Formula	Space group	Case	Theory	Remark	Result	expt.
Y-Cu-Zn-Al compound YCuZnAl₂	I4mm, no. 107	neutral Vac_Zn, supercell size: 25 atoms	DFT (r2SCAN)	-	mean radial shift ⟨Δr⟩ of the defect's first neighbours (negative if inward) -0.094 angstrom; maximum change in position of a host atom 0.134 angstrom	-
C₁₇H₁₄N₂O₃	P1̄, no. 2	-	r²SCAN+rVV10	-	2p-projected electron count per N site in the occupied bands 3.6; band center ε_2p − E_VBM of occupied N states -4.60 eV	-
potassium calcium lanthanum chloride KCaLaCl₆	P3̄1c, no. 163	-	r²SCAN+rVV10	-	3p-projected electron count per K site in the occupied bands 6.0; band center ε_3p − E_VBM of occupied K states -10.75 eV; 5d-projected electron count per La site in the occupied bands 1.5; 4f-projected electron count per La site in the occupied bands 0.2; band center ε_4f − E_VBM of occupied La states -0.54 eV; 3p-projected electron count per Cl site in the occupied bands 5.6	-
Sc-Au-In compound Sc₄AuIn₃	P4/mmm, no. 123	-	DFT (r2SCAN)	-	absorptive part ε2 of the interband dielectric function averaged from 800 to 2500 nm 29	-
AgGaTe2	I-42d	(101) surface, ending in Te over Ga, from the bulk band edges	hybrid DFT (HSE06)	-	surface ionisation energy 5.42 eV	-
CrGeON	Pmc21	-	DFT (r2SCAN)	has imaginary modes	minimum phonon frequency (negative if imaginary) -199 cm-1	-
YAg on top of AlN(0001)	-	-	DFT (r2SCAN)	-	interfacial energy 1.17 J m⁻²	-
Mg-Zn-Bi compound Mg₂ZnBi₂	Ibam, no. 72	-	r²SCAN+rVV10	-	L* value 79; a* value 0.00; CIELAB yellow-blue coordinate b* -8; C*ab 8	-
strontium metasilicate (SrSiO₃)	Pm3̄m, no. 221	-	DFT (r2SCAN)	-	static k value 20.6	SrSiO3 (C2/c): static permittivity = 7 (approximate value)
Pd7Cu2	P-31m	-	DFT (r2SCAN)	-	palladium 4d density of states at the Fermi energy per eV per palladium atom 1.40; copper 3d density of states at the Fermi energy per eV per copper atom 0.40	-
Fe-Co-Al compound Fe₂Co₂Al₇	C2/m, no. 12	-	DFT (r2SCAN)	-	density of states within about 0.4 eV of the Fermi energy 0.374 states/eV per atom; spin polarization near the Fermi level -30.05 %; highest spin moment of any atom 2.004 μB	-
monoclinic violet tungsten oxide	-	-	vdW-DF3-opt2	-	formation enthalpy -2.31 eV/atom	formation enthalpy = -2.13 eV/atom (monoclinic)
scandium aluminum nitride Sc₄AlN₃	P6₃/mmc, no. 194	-	DFT-PBEsol	-	density of states within about 0.4 eV of the Fermi energy 0.283 states/eV per atom; arithmetic mean of the Voigt and Reuss shear moduli 107.6 GPa; E_Hill 258.6 GPa; elastic tensor component C11 305.4 GPa; elastic tensor component C12 81.77 GPa; elastic tensor component C13 61.48 GPa	-
Li8Ti5Mn3Co8Ge8	I-43m	-	DFT (r2SCAN)	-	modulus of rigidity (G) 87 GPa; elastic modulus (E) 215 GPa	-
K3BeCl5	I4/mcm	-	hybrid DFT (HSE06)	-	calculated electronic band gap 6.68 eV	-
CuOsBr6	C2/m	-	r²SCAN+U+rVV10	-	asymptotic Curie temperature -143 K	-